First-principles data

SnGe (I212121) was studied in GFN1-xTB (tight binding), where its unit cell volume equals 450.5 Å³ and its number of formula units Z equals 8.
Within PET-OMAD-S (machine-learned potential), As2 Br3 Mg6 P1 (R32, rhombohedral) is found to have a unit cell volume (hexagonal axes) of 905.6 Å³ and a number of atoms in the cell of 36.
Nb2 O6 Sr1 (P-31m, trigonal) was studied in DFT (PBEsol), where its unit cell volume (Z = 1) equals 127.5 Å³.
Within PET-OMat-S+D3(BJ) (machine-learned potential), Xe (Im-3m, cubic) is found to have a unit cell volume (2 atoms) of 127.5 Å³.
Ag1 Cs2 F6 Sc1 (Fm-3m, cubic) was studied in MACE-MPA-0 (machine-learned potential), where its unit cell volume (40 atoms) equals 765.0 Å³.
CuAu-ordered InGaSb2 was studied in PET-OMAD-S (machine-learned potential), where its unit cell volume (4 atoms) equals 126.1 Å³ and its volume per atom equals 31.51 Å³.
Within DFT (r2SCAN), Ba2 Co1 O6 Sb1 (C2/m, monoclinic) is found to have a unit cell volume of 553.2 Å³ and a number of formula units Z of 4.
Hg3 Mg1 Se1 Te3 (R3m, rhombohedral) was studied in DFT (r2SCAN), where its unit cell volume (hexagonal axes) equals 805.4 Å³, its number of formula units Z equals 3 and its volume per atom equals 33.56 Å³.